With r2SCAN+rVV10, we obtain for C9H20O4S2 (No. 2) a dNN(C–H) of 1.09 angstrom and a dNN(O–S) of 1.45 angstrom.

Calculations on Cs4Ge2S7 (No. 15) with r2SCAN+rVV10 yield a closest S–S contact distance of 2.06 angstrom, a dNN(Ge–S) of 2.16 angstrom and a dNN(Cs–S) of 3.48 angstrom.

With r2SCAN+rVV10, we obtain for Rb3NpPu2Se6 (No. 12) a dNN(Pu–Se) of 2.94 angstrom, a dNN(Np–Se) of 2.95 angstrom and a dNN(Rb–Se) of 3.42 angstrom.

Calculations on PbAl2Cl8 (No. 15) with r2SCAN+rVV10 yield a dNN(Al–Cl) of 2.09 angstrom and a dNN(Pb–Cl) of 2.90 angstrom.

Calculations on Dy2Fe2Si2C (C2/m) with r2SCAN yield a dNN(Fe–C) of 1.79 angstrom, a dNN(Fe–Si) of 2.30 angstrom and a dNN(Dy–C) of 2.57 angstrom.

Calculations on La6NiTe5 (C2/m) with r2SCAN+rVV10 yield a dNN(La–Ni) of 2.91 angstrom and a dNN(La–Te) of 3.21 angstrom.

Calculations on PtCu2Au8 (No. 12) with r2SCAN yield a dNN(Cu–Au) of 2.69 angstrom and a dNN(Pt–Au) of 2.81 angstrom.

With r2SCAN, we obtain for Nb2NiS4 (No. 58) a dNN(Ni–S) of 2.38 angstrom and a dNN(Nb–S) of 2.47 angstrom.

With r2SCAN, we obtain for Ta3NiB7 (No. 63) a closest B–B contact distance of 1.68 angstrom, a dNN(Ni–B) of 2.16 angstrom and a dNN(Ta–B) of 2.36 angstrom.

Calculations on ZrFeAl (No. 38) with r2SCAN yield a closest Fe–Fe contact distance of 2.48 angstrom, a dNN(Fe–Al) of 2.51 angstrom, a dNN(Zr–Al) of 2.94 angstrom and a dNN(Zr–Fe) of 2.95 angstrom.

Calculations on Y(SeO3)Br (No. 62) with r2SCAN yield a dNN(Se–O) of 1.68 angstrom, a dNN(Y–O) of 2.20 angstrom and a dNN(Y–Br) of 2.90 angstrom.

Calculations on Mg4Zn5 (No. 139) with r2SCAN yield a closest Zn–Zn contact distance of 2.72 angstrom and a dNN(Mg–Zn) of 2.73 angstrom.

With r2SCAN+rVV10, we obtain for Mg3CdPo4 (No. 215) a dNN(Mg–Po) of 2.87 angstrom and a dNN(Cd–Po) of 2.91 angstrom.

Calculations on Li2Ba2AsP (P-6m2) with r2SCAN+rVV10 yield a dNN(Li–As) of 2.63 angstrom, a dNN(Li–P) of 2.63 angstrom and a dNN(Ba–P) of 3.40 angstrom.

With r2SCAN, we obtain for Ba5SnGe2 (No. 140) a closest Ge–Ge contact distance of 2.64 angstrom, a dNN(Ba–Ge) of 3.47 angstrom and a dNN(Ba–Sn) of 3.73 angstrom.

Calculations on CaScMgPt2 (I-4m2) with r2SCAN yield a closest Pt–Pt contact distance of 2.62 angstrom, a dNN(Mg–Pt) of 2.68 angstrom, a dNN(Sc–Pt) of 2.68 angstrom and a dNN(Ca–Pt) of 3.29 angstrom.